Within the study of doping limits (r2SCAN, against HSE06's band edges), ordered Ga0.25Al0.75P (Pmn21, no. 31) is found to have a p-type Fermi-level pinning energy above the valence-band maximum of -0.41 eV, an n-type doping limit (E_CBM − E_F) of -0.52 eV and a larger of the n-type and p-type doping limits of -0.41 eV.
Within the study of doping limits (r2SCAN, against HSE06's band edges), the magnesium zinc oxide MgZn2O3 (Cmc21, no. 36) is found to have a p-type Fermi-level pinning energy above the valence-band maximum of 0.07 eV and an n-type doping limit (E_CBM − E_F) of -1.36 eV.